Simulation summary

Task: estimate the r2SCAN result for a perovskite LaTiO$_3$(1 0 1) slab (Pnma).
Answer: surface energy 1.35 J/m²

Q: What does r²SCAN+rVV10 give for a Sr$_7$Bi$_3$O$_2$(0 0 1) slab (I4/mmm)?
A: The surface energy is 0.46 J/m².

Q: What does HSE06 give for the (100) surface of Ba2SnBi2 (P4/mbm) (8.4 Å film) (remark: doubtful: it includes the strain energy of another functional's geometry)?
A: The surface energy is 0.41 J/m².

Task: estimate the r²SCAN+SOC result for a CuInSn(11-20) slab (R-3m) (film thickness 6.7 Å) (remark: doubtful: it includes the strain energy of another functional's geometry).
Answer: surface energy 0.68 J/m²

Q: What does r2SCAN give for a Sr$_4$La$_5$In$_5$Ta$_2$O$_{24}$(0 1 1) slab (P1)?
A: The surface energy is 1.08 J/m².

Q: What does r2SCAN give for the (22-1) surface of YMoN3 (C2/c)?
A: The surface energy is 1.31 J/m².

Q: What does r²SCAN+rVV10 give for the (101) surface of Cs2WO4 (Pnma)?
A: The surface energy is 0.31 J/m².

Task: estimate the r2SCAN result for an AgCu$_2$Sc$_3$Se$_6$(1 0 0) slab (C2/m).
Answer: surface energy 0.38 J/m²

Task: estimate the PBEsol result for a LiNbWO$_6$(1 0 0) slab (P-42$_1$m) (film thickness 9.4 Å).
Answer: surface energy 0.81 J/m²

Task: estimate the r2SCAN result for an YbAu(2 1 0) slab (Pnma) (Au-terminated, with Yb beneath).
Answer: surface energy 0.83 J/m²

Task: estimate the r2SCAN result for a Ti$_2$Au$_2$C(10-11) slab (R-3m) (film thickness 7.9 Å).
Answer: surface energy 1.67 J/m²

Task: estimate the r2SCAN result for a CsTaSBr$_4$(1 0 0) slab (C2) (film thickness 16.9 Å) (remark: doubtful: it includes the strain energy of another functional's geometry).
Answer: surface energy 0.04 J/m²

Task: estimate the r2SCAN result for the (310) surface of Cr4Re (I4/m).
Answer: surface energy 2.81 J/m²

Q: What does r2SCAN give for the (0001) surface of Ti3AlB4 (P63/mmc)?
A: The surface energy is 2.19 J/m².

Q: What does r2SCAN give for a Sr$_2$Mn$_2$OSe$_2$F$_2$(1 0 5) slab (I4/mmm)?
A: The surface energy is 0.64 J/m².

Task: estimate the r2SCAN result for the (110) surface of VFeRuAl (F-43m) (no spin).
Answer: surface energy 3.05 J/m²

Q: What does r2SCAN give for a Cd$_2$Ge$_2$As$_3$P(1 0 0) slab (C2)?
A: The surface energy is 0.69 J/m².

Task: estimate the r2SCAN result for a TaMnPd$_6$(1 1 2) slab (P4/mmm).
Answer: surface energy 1.68 J/m²

Task: estimate the r²SCAN+SOC result for an AgAl$_3$(1 1 0) slab (P4/nmm) (film thickness 8.1 Å) (remark: doubtful: it includes the strain energy of another functional's geometry).
Answer: surface energy 1.05 J/m²

Task: estimate the r²SCAN+rVV10 result for the (100) surface of Bi2Se3 (P21/m) (ending in Se over BiSe).
Answer: surface energy 0.23 J/m²

Task: estimate the r2SCAN result for an Al$_2$GeTe(1 1 2) slab (P-4m2).
Answer: surface energy 0.68 J/m²

Q: What does r²SCAN+rVV10 give for a ZrCoGa$_5$(1 0 0) slab (P4/mmm) (NM calculation)?
A: The surface energy is 1.44 J/m².

Q: What does r²SCAN+rVV10 give for the (110) surface of thortveitite-type Sc2Ge2O7 (C2/m)?
A: The surface energy is 1.13 J/m².

Task: estimate the r2SCAN result for a MgAu$_2$Ga(0001) slab (P6$_3$/mmc) (terminated by a half-occupied layer of Mg, with Au beneath).
Answer: surface energy 1.13 J/m²